DFT results

We ran r²SCAN+rVV10 on the 119Sn Mössbauer effect in tetragonal K2BeSnSe4 in No. 82 and found that its isomer shift against CaSnO3 or SnO2 (Sn) is 1.62 mm/s, its quadrupole splitting (Sn) is -0.50 mm/s, its field gradient Vzz (Sn) is 6.04 ×10²¹ V/m² and its field gradient's asymmetry (Sn) is 0.00.

We ran r²SCAN+rVV10 on the 119Sn Mössbauer effect in monoclinic K2HgSnS4 in No. 5 and found that its isomer shift against CaSnO3 or SnO2 (Sn) is 1.33 mm/s, its quadrupole splitting (Sn) is 0.92 mm/s, its field gradient Vzz (Sn) is -11.0 ×10²¹ V/m² and its field gradient's asymmetry (Sn) is 0.25.

We ran DFT (r2SCAN) on the 119Sn Mössbauer effect in orthorhombic Zr8MoSn2 in No. 71 and found that its isomer shift against CaSnO3 or SnO2 (Sn) is 1.53 mm/s, its quadrupole splitting (Sn) is -0.40 mm/s, its field gradient Vzz (Sn) is 4.46 ×10²¹ V/m² and its field gradient's asymmetry (Sn) is 0.66.

When the 119Sn Mössbauer effect in orthorhombic Au2SnBi in No. 59 is calculated with r²SCAN+rVV10, the isomer shift against CaSnO3 or SnO2 (Sn) is 2.28 mm/s, the quadrupole splitting (Sn) is -0.23 mm/s, the field gradient Vzz (Sn) is 2.81 ×10²¹ V/m² and the field gradient's asymmetry (Sn) is 0.22.

When the 119Sn Mössbauer effect in orthorhombic AgAu3Sn2 in No. 63 is calculated with DFT (r2SCAN), the isomer shift against CaSnO3 or SnO2 (Sn) is 2.22 mm/s, the quadrupole splitting (Sn) is 0.18 mm/s, the field gradient Vzz (Sn) is -1.96 ×10²¹ V/m² and the field gradient's asymmetry (Sn) is 0.90.

When the 119Sn Mössbauer effect in triclinic ordered K2Sn0.5Si0.5S3 in No. 1 is calculated with r²SCAN+rVV10, the isomer shift against CaSnO3 or SnO2 (Sn) is 1.27 mm/s, the quadrupole splitting (Sn) is 1.31 mm/s, the field gradient Vzz (Sn) is -13.9 ×10²¹ V/m² and the field gradient's asymmetry (Sn) is 0.93.

When the 119Sn Mössbauer spectrum of In4SnTe3 in I4/mcm is calculated with r²SCAN+rVV10, the isomer shift against CaSnO3 or SnO2 (Sn) is 3.54 mm/s and the field gradient's asymmetry (Sn) is 0.00.

When the 119Sn Mössbauer effect in rhombohedral In6Sn in No. 148 is calculated with DFT (r2SCAN), the isomer shift against CaSnO3 or SnO2 (Sn) is 2.61 mm/s, the quadrupole splitting (Sn) is 0.42 mm/s, the field gradient Vzz (Sn) is -5.10 ×10²¹ V/m² and the field gradient's asymmetry (Sn) is 0.00.

When the 119Sn Mössbauer effect in orthorhombic Sc2Zn5Sn in No. 63 is calculated with DFT (r2SCAN), the isomer shift against CaSnO3 or SnO2 (Sn) is 1.70 mm/s, the quadrupole splitting (Sn) is 0.16 mm/s, the field gradient Vzz (Sn) is -1.87 ×10²¹ V/m² and the field gradient's asymmetry (Sn) is 0.18.

We ran DFT (r2SCAN) on the 119Sn Mössbauer effect in hexagonal Mg3In3Sn in No. 176 and found that its isomer shift against CaSnO3 or SnO2 (Sn) is 2.74 mm/s, its quadrupole splitting (Sn) is -0.68 mm/s, its field gradient Vzz (Sn) is 8.15 ×10²¹ V/m² and its field gradient's asymmetry (Sn) is 0.00.

We ran DFT (r2SCAN) on the 119Sn Mössbauer effect in orthorhombic Mn2FeSn in No. 44 and found that its isomer shift against CaSnO3 or SnO2 (Sn) is 1.43 mm/s, its quadrupole splitting (Sn) is -0.21 mm/s, its field gradient Vzz (Sn) is 2.53 ×10²¹ V/m² and its field gradient's asymmetry (Sn) is 0.11.

When the 119Sn Mössbauer effect in orthorhombic Sc12Ni5Sn in No. 71 is calculated with DFT (r2SCAN), the isomer shift against CaSnO3 or SnO2 (Sn) is 1.62 mm/s, the quadrupole splitting (Sn) is -0.45 mm/s, the field gradient Vzz (Sn) is 5.46 ×10²¹ V/m² and the field gradient's asymmetry (Sn) is 0.13.